Crystal  Space group  Case  Theory  Remark  Result
glassy 64.2ZrO₂·30.5SiO₂·5.3Y₂O₃  -  -  r2SCAN+rVV10  a learned potential made the glass; this method failed its lab check; its conductivities tend to be low  100 K thermal conductivity by the Allen-Feldman (AF) method 0.431 W m⁻¹ K⁻¹; 150 K thermal conductivity by the Allen-Feldman (AF) method 0.597 W m⁻¹ K⁻¹; 200 K thermal conductivity by the Allen-Feldman (AF) method 0.713 W m⁻¹ K⁻¹; 250 K thermal conductivity by the Allen-Feldman (AF) method 0.795 W m⁻¹ K⁻¹; 400 K thermal conductivity by the Allen-Feldman (AF) method 0.928 W m⁻¹ K⁻¹; 500 K thermal conductivity by the Allen-Feldman (AF) method 0.971 W m⁻¹ K⁻¹
HgCuKBr₄  P2₁/m  -  r2SCAN+rVV10  -  theoretical energy gap 1.13 eV
WSSe on PtTeSe  -  -  r2SCAN+rVV10  -  interfacial binding energy (E_b) 16.2 meV/Å²; d_int 3.49 angstrom; dipole-induced potential step at the interface -0.143 eV
LaRhH6  R-3m  -  PBEsol  -  compression modulus 72 GPa
(111) InPd₂Y surface  Fm3̄m  outermost layer Pd, subsurface Y  r2SCAN  -  work function 3.83 eV
AgCrF5  Immm  no spin  LDA  doubtful: it includes the strain energy of another functional's geometry  total energy with respect to the ferromagnetically initialized calculation 610.9 meV per Cr atom
WRuGe  F-43m  -  HSE06  -  theoretical smallest valence-to-conduction band separation at the same k-point 1.21 eV; theoretical density 11.94 g cm⁻³; decomposition energy ΔE_d (compound minus competing phases) 184 meV/atom
KRbSb₂S₄  C2  -0.8% biaxial strain in the (001) plane  PBEsol  -  lowest zone-centre optic mode frequency (negative when imaginary) 41.84 1/cm